DFT results

At the DFT-r2SCAN level, TaBiNF₅ (P2₁/m) shows a formation energy of -2.51 eV per atom.

At the r2SCAN+rVV10 level, AlMg₂KSe₄ (I4̄2m) shows a formation energy of -1.32 eV per atom.

At the r2SCAN with spin-orbit coupling level, 1T-platinum(IV) selenide shows a signed inversion gap at the r2SCAN level (positive if normal, negative if inverted) of 1.37 eV.

At the DFT-PBE level, strontium copper tellurate (Sr₂CuTeO₆) (I4/m) shows a ρ_calc of 5.87 g/cm³, a formation energy ΔE_cp relative to the most competing phases of 36 meV atom⁻¹ and an E_coh of 4.55 eV per atom.